With r²SCAN+U, we obtain for La$_{3}$Fe$_{2}$Cr$_{2}$CmO$_{12}$ [Pmm2] a convex hull distance ΔE$_{hull}$ of 46 meV atom⁻¹, a ρ of 7.52 g cm⁻³, a total magnetic moment of 0.00 μB per formula unit and a ΔH$_{f}$ (incl. SOC) of -2.940 eV atom⁻¹. With vdW-DF-cx, we obtain for WTa$_{2}$Mo$_{2}$C$_{5}$ [R3m] a near-Fermi-level density of states (DOS, window half-width ≈ 0.2 eV) of 0.469 states/eV per atom. With r2SCAN meta-GGA, we obtain for NiGa$_{3}$ [Pnma] a ħω_p of 5.64 eV, a root-mean-square Fermi velocity of 8.08 ×10⁵ m/s, an interconnect figure of merit ρλ of 13.4 ×10⁻¹⁶ Ω m², a ħω_p,min of 5.46 eV, a largest principal value of ω$_{p}$ of 5.88 eV and a product of bulk resistivity and mean free path (ρ$_{0λ}$) along the optimal axis of 12.6 ×10⁻¹⁶ Ω m². With DFT-LDA, we obtain for HfMoB$_{2}$ [Amm2] (at the lattice parameters of TaMoB$_{2}$) a near-Fermi-level density of states (DOS, window half-width ≈ 0.2 eV) of 0.157 states/eV per atom and an average Fermi velocity of 4.436 10⁵ m/s. With HSE06 hybrid DFT, we obtain for Mo$_{4}$W$_{5}$ [P$\bar{3}$m1] (under +4.5% shear between [1$\bar{1}$00] and [0001]) a wavenumber of the lowest-lying optical phonon at the Brillouin zone centre (negative if imaginary) of 122.3 cm⁻¹. Calculations on AlNi$_{6}$Cu [P4/mmm] with HSE06 hybrid DFT yield a net magnetic moment μ of 0.41 μB/atom. With r2SCAN meta-GGA, we obtain for RaPuF$_{6}$ [R$\bar{3}$m] a saturation magnetization of 0.21 T. With DFT (PBEsol), we obtain for an In dopant on a Ta site in Ta$_{2}$O$_{5}$ [Pmmn] (12.5% In doping) (remark: doubtful: the moment doesn't fit the electron count, so bands are partly filled on this k-mesh) a calculated largest gap near E$_{F}$ of 2.186 eV and a calculated energy of the lowest unoccupied state relative to the highest occupied state of 0.000 eV. Experiment gives undoped Ta2O5 (phase not stated) a band gap of 4.1 eV (approximate value). With r2SCAN meta-GGA, we obtain for CsAlAsH [P3m1] (+2.4% biaxial strain in the (0001) plane, other dimensions held) an effective mass of electrons of 0.19 m₀. Calculations on Si migration by the interstitial mechanism in Y2O3 (bixbyite, charge 0) with RPA+ on r²SCAN's orbitals (remark: this method missed its lab check) yield a migration energy for three-dimensional diffusion of 1.50 eV. Calculations on BaZn [Pm$\bar{3}$m] with r2SCAN meta-GGA yield a color coordinate L* of 82, a redness (a*) of -5, a CIE 1976 b* coordinate of -7 and a C*$_{ab}$ of 8. Calculations on TiNb2Ge6 [C222] with r2SCAN meta-GGA yield an avg. Im ε$_{inter}$ for λ from 800 to 2500 nm of 27. With r²SCAN+rVV10, we obtain for an Au (110) (Fm$\bar{3}$m)/KYS$_{2}$ (10$\bar{1}$4) (R$\bar{3}$m) junction (remark: this method failed a lab check: work of separation) a separation work of 1.10 J m-2. With r2SCAN meta-GGA, we obtain for ZnIrF$_{6}$ [P$\bar{3}$1c] a conduction-band density-of-states effective mass of 33 m₀, an effective DOS N$_{c}$ (T = 300 K) of 4.7e+21 per cm³, a spacing of the two lowest conduction bands in the spin channel of the CBM of 2.20 eV, an effective mass of a hole (m*$_{h}$) of 19 m₀, a hole density-of-states effective mass of 22 m₀ and an effective density of states in the valence band at 300 K of 2.7e+21 per cm³. Calculations on RbHfF$_{5}$ [Cmce] with r2SCAN meta-GGA yield a convex hull distance ΔE$_{hull}$ of 0.0 meV atom⁻¹, an E$_{coh}$ of 5.50 eV atom⁻¹, a ρ of 5.71 g cm⁻³ and a ΔH$_{f}$ (incl. SOC) of -3.856 eV atom⁻¹. Calculations on ZnScGaO$_{4}$ [Imma] with r2SCAN meta-GGA yield a r.m.s. amplitude of vibration of gallium parallel to the a axis at 298 K of 0.062 Å, an rms displacement u$_{rms}$ of Ga along [010] at T = 298 K of 0.072 Å, a r.m.s. amplitude of thermal vibration of Ga along the c-axis at T = 298 K of 0.065 Å, a r.m.s. amplitude of vibration of oxygen parallel to the a axis at 298 K of 0.069 Å, an rms displacement u$_{rms}$ of O along [010] at T = 298 K of 0.071 Å and a r.m.s. amplitude of thermal vibration of O along the c-axis at T = 298 K of 0.070 Å. Calculations on VFe$_{4}$Pd [F$\bar{4}$3m] with r2SCAN meta-GGA yield a shortest Fe–Fe bond length of 2.38 Å, a V–Fe nearest-neighbor distance of 2.80 Å and a Fe–Pd nearest-neighbor distance of 2.81 Å. Calculations on Mg$_{3}$B$_{4}$ [R$\bar{3}$m] (spin-orbit: if heavy) with r²SCAN with the coupling to phonons yield an electronic heat capacity coefficient calculated with r2SCAN, after any correction for spin-orbit interaction of 5.97 mJ/(mol K²). Calculations on TiNb$_{2}$Te$_{4}$Se$_{2}$ [R3m] with r²SCAN+rVV10 yield a Nb spin moment magnitude (with SOC) of 0.55 μ_B and a spin contribution to the total magnetic moment with SOC of 1.53 μB per formula unit. Calculations on Mg$_{2}$Ga$_{2}$Te$_{2}$Se$_{3}$ [P$\bar{3}$m1] with optPBE-vdW yield an elastic stiffness constant C$_{44}$ of 10.06 GPa and a Poisson's ratio (Voigt–Reuss–Hill average) of 0.289. Calculations on CaGaSb$_{2}$ [P2$_{1}$/m] with r2SCAN meta-GGA yield an E$_{f}$ of -0.52 eV atom⁻¹. With r2SCAN meta-GGA, we obtain for Mg$_{2}$Ni$_{3}$Si [P6$_{3}$/mmc] a Ni 3d PDOS per atom integrated over occupied states of 9.0, an occupied Ni 3d band centre relative to E$_{F}$ of -2.00 eV, a Si 3p PDOS per atom integrated over occupied states of 3.5 and an occupied Si 3p band centre relative to E$_{F}$ of -4.21 eV. Calculations on a ThN (111) (Fm$\bar{3}$m)/Sr$_{2}$NBr (10$\bar{1}$4) (R$\bar{3}$m) junction with r²SCAN+rVV10 (remark: this method failed a lab check: work of separation) yield a separation work of 0.860 J m-2. Calculations on Sr3Si4 [P42/mnm] with r2SCAN meta-GGA yield a conduction-band density-of-states effective mass of 0.89 m₀, an effective DOS N$_{c}$ (T = 300 K) of 2.1e+19 per cm³, an energy separation to the next conduction band of 0.38 eV, an effective mass of a hole (m*$_{h}$) of 1.3 m₀, a hole density-of-states effective mass of 2.2 m₀ and an effective density of states in the valence band at 300 K of 8.2e+19 per cm³. Calculations on Cu$_{5}$Zn$_{4}$Te$_{3}$O$_{18}$ [C2/c] with r²SCAN shifted to the HSE06 gap yield a long-wavelength refractive index of 2.06, a high-frequency dielectric constant ε$_{∞}$ of 4.23, an index of refraction n for 589 nm light of 2.15, a birefringence in the long-wavelength limit of 0.072, an optical birefringence at 589 nm of 0.081 and an Abbe's number of 11. With r2SCAN meta-GGA, we obtain for Sr$_{3}$Au$_{4}$Si$_{2}$ [C2/m] a Fermi-level DOS including spin-orbit effects of 0.43 per eV per atom. With r²SCAN+rVV10, we obtain for SrNpAs$_{2}$ [R$\bar{3}$m] a calculated E$_{gap}$ of 0.00 eV. With r²SCAN+rVV10, we obtain for Tl2Sn2S5 [C2/c] a bulk modulus B of 35 GPa. With r2SCAN meta-GGA, we obtain for RbNaN$_{4}$ [I4$_{1}$/amd] an E$_{f}$ of -0.14 eV atom⁻¹. Calculations on a Pr dopant on a Mg site in Mg$_{2}$NbN$_{3}$ [C2/c] (Δμ at the growth limit of lowest defect ΔH$_{f}$) with r²SCAN with HSE06 band edges (remark: further charges may be stable) yield an E$_{form}$ (E$_{F}$ at midgap) of 1.30 eV. With r2SCAN meta-GGA, we obtain for SrCaAl$_{2}$Si$_{2}$N$_{6}$ [P1] a volume per atom of 12.0 Å³/atom. With DFT (PBEsol), we obtain for Ta5Mn4Fe [P4/mmm] a calculated E$_{gap}$ of 0.00 eV.